First-principles data

With r2SCAN+rVV10, we obtain for P3221 SiO2(10-10) on Fm-3m Al(111) (remark: an idealized interface; this method failed its lab check) an inverse areal capacitance of the interface with ions free to relax of -2.4 m²/F and an interface contribution to EOT (relaxed ions) of -0.8 Å. With r2SCAN+rVV10, we obtain for C2/c Ta2O5(100) on P63mc MoN(11-20) (remark: an idealized interface; this method failed its lab check) an inverse areal capacitance of the interface with ions free to relax of -0.6 m²/F and an interface contribution to EOT (relaxed ions) of -0.2 Å. Calculations on CaF2 (111)/WSi2 (110) with r2SCAN+rVV10 (remark: an idealized interface; this method failed its lab check) yield an inverse areal capacitance of the interface with ions free to relax of -2.7 m²/F and an interface contribution to EOT (relaxed ions) of -0.9 Å.